At the optB88-vdW level, ScAlN2 (#166) shows a unit cell volume (hexagonal axes) of 119.0 Å³, a number of formula units Z of 3 and a volume per atom of 9.919 Å³.